r2SCAN+rVV10 predicts that MoH2Br8 (C2/m, No. 12) has a mean electron mass of 1.30 m_e. r2SCAN gives YNi4In8 (I4/mmm, No. 139) a wavelength (dip in reflectance) of 420 nm and a reflectance (dip in reflectance) of 50 %.